Pb2ZrTiO6 (R3m, no. 160), Sb_{Ti} defect, at the defect's most favorable μ limit; r²SCAN with HSE06 band edges; formation energy with Fermi level in mid gap: -0.36 eV
InP, Co_{In} defect, at the defect's most favorable μ limit; r²SCAN+rVV10 with HSE06 band edges (remark: further charges may be stable); formation energy with Fermi level at valence band top (charge +2): 2.17 eV; formation energy with Fermi level at valence band top (charge 0): 2.23 eV; formation energy with Fermi level at valence band top (charge -1): 2.43 eV; formation energy with Fermi level at valence band top (charge -2): 4.19 eV
Li2Nd2Si3 (Cmcm, no. 63); r²SCAN; resistivity at 300 K: 56.0 μΩ cm
antiferrodistortive SrTiO3, Al_{Ti} defect; r²SCAN with HSE06 band edges (remark: By its imaginary polar vibration the perfect crystal would distort at 0 K, and these numbers are for the undistorted form); transition level below conduction band (+1/-1): 2.94 eV
MnV2TeO7 (P-1, no. 2); r²SCAN+U; vibrational free energy (50 K): 70 meV/atom; vibrational free energy (100 K): 68 meV/atom; vibrational free energy (200 K): 60 meV/atom; vibrational free energy (298 K): 44 meV/atom; vibrational free energy (600 K): -41 meV/atom; vibrational free energy (1000 K): -207 meV/atom
Ni3In (Pm-3m, no. 221); GGA-PBEsol; volume: 12.5 Å³ per atom
Pd2Ag3Au (Cmmm, no. 65); r²SCAN; plasma frequency: 6.15 eV; rms Fermi velocity: 8.98 ×10⁵ m/s; resistivity times mean free path: 12.4 ×10⁻¹⁶ Ω m²; lowest plasma frequency: 5.41 eV; highest plasma frequency: 6.65 eV; resistivity times mean free path along best axis: 11.1 ×10⁻¹⁶ Ω m²
Fe8Pt6CoPd (P-1), at 20 GPa; GGA-PBEsol; density of states within about 0.4 eV of the Fermi level: 0.931 states/eV per atom; spin polarisation near the Fermi level: -4.69 %; largest spin moment on one atom: 2.734 μB
Ag2InAlSe4 (I-4, no. 82), Cr_{In} defect; r²SCAN+rVV10 with HSE06 band edges; zero phonon line (electron capture at charge +1): 1.11 eV; relaxation energy (electron capture at charge +1): 0.24 eV; mean phonon energy (electron capture at charge +1): 25 meV; lower bound on the Huang Rhys factor (electron capture at charge +1): 9.8; classical barrier to nonradiative capture (electron capture at charge +1): 0.80 eV; emission peak if radiative (electron capture at charge +1): 0.87 eV
Mg2Ge2P3As (C2); r²SCAN (remark: doubtful); mean electron mass: 0.40 electron masses
La4IrCu (P2_1/m, no. 11); r²SCAN; field gradient Vzz (Cu): 5.24 ×10²¹ V/m²; field gradient's asymmetry (Cu): 0.53; quadrupole coupling size (Cu): 27.9 MHz; highest NQR line (Cu): 14.6 MHz
MgNiCu4Zn2 (P4/mmm, no. 123); r²SCAN; absorption of a small sphere in water (400 to 700 nm): 21 μm²/μm³; absorption of a small sphere in water (700 to 1350 nm): 3.8 μm²/μm³
Co3Ni (P6_3/mmc, no. 194); r²SCAN; mean on site force constant (Co): 173 N/m; mean on site force constant (Ni): 173 N/m
ZrTiAuN (Cmcm, no. 63); r²SCAN; unscreened plasma energy of free electrons: 3.08 eV; least unscreened plasma energy over polarisations: 2.44 eV; lowest plasmon: 13.95 eV; plasmonic quality −ε1/ε2 at 633 nm: 0.07; sunlight absorbed by an opaque piece: 43 %; daylight through a 10 nm film: 26 %
RbRhSe2 (R-3m, no. 166); WC; calculated smallest direct gap: 0.871 eV
CsRb3H4Po4 (Imm2); vdW-DF-cx; density of states within about 0.4 eV of the Fermi level: 0.435 states/eV per atom
AgCuHgSiS4 (I-4), electrons; r²SCAN + spin-orbit coupling (remark: The undoped crystal's own electrons and holes change the coefficient by 10 μV/K or more up to 10¹⁸ per cm³ at 900 K, and the second set's often at heavier doping and lower temperature too. Those values hang on the gap, and on giving electrons and holes the same relaxation time. r2SCAN usually makes a gap too narrow. HSE06 gives these bands a gap of 1.45 eV); Seebeck coefficient at 300 K (doping 1e+18 per cm³): -278 μV/K; Seebeck coefficient at 300 K (doping 1e+19 per cm³): -113 μV/K; Seebeck coefficient at 300 K (doping 1e+20 per cm³): -39 μV/K
PdAuO2 (P6_3/mmc, no. 194); r²SCAN; density: 10.3 g/cm³
VIr3 (P6_3/mmc, no. 194), (10-10) surface, 9.4 Å slab; vdW-DF-cx; density of states within about 0.2 eV of the Fermi level: 0.769 states/eV per atom
MgZn2-type CaCd2; r²SCAN; field gradient Vzz (Ca): 0.51 ×10²¹ V/m²; field gradient's asymmetry (Ca): 0.00; quadrupole coupling size (Ca): 0.506 MHz; highest NQR line (Ca): 0.108 MHz
M-type GdTaO4, (010) surface, 2 O termination above Gd, from the bulk band edges; HSE; surface ionization energy: 8.45 eV
cubic cadmium fluoride (111) grown on titanium dioxide (110) (P4_2/mnm), coincidence cell 2; r²SCAN+rVV10 with HSE06 band edges; valence offset (film less substrate): -1.51 eV; conduction offset (film less substrate): 0.341 eV
C10H8N2O8 (P2_1/c, no. 14); r²SCAN+rVV10; energy above hull: 277 meV/atom; cohesive energy: 5.09 eV/atom; density: 1.84 g/cm³
CaIrInSn (Amm2); r²SCAN; shear modulus: 39.4 GPa; Young's modulus: 102 GPa; Poisson ratio: 0.29; density: 8.66 g/cm³; hydrostatic bulk modulus: 79.8 GPa; universal anisotropy index: 0.76